r²SCAN run on TiAu3In2 in P4/mmm finished: resistivity times mean free path, ρλ (mean over directions) = 13.78 10⁻¹⁶ Ω m², resistivity times mean free path, ρλ (in the basal plane) = 12.52 10⁻¹⁶ Ω m², resistivity times mean free path, ρλ (along c) = 17.23 10⁻¹⁶ Ω m²
PBEsol run on PdNiIn2 intermetallic in P4/mmm finished: resistivity times mean free path, ρλ (mean over directions) = 8.867 10⁻¹⁶ Ω m², resistivity times mean free path, ρλ (in the basal plane) = 8.538 10⁻¹⁶ Ω m², resistivity times mean free path, ρλ (along c) = 9.606 10⁻¹⁶ Ω m², Poisson's ratio (Hill average) = 0.369, longitudinal speed of sound in a polycrystal = 4.328 km/s, transverse speed of sound in a polycrystal = 1.970 km/s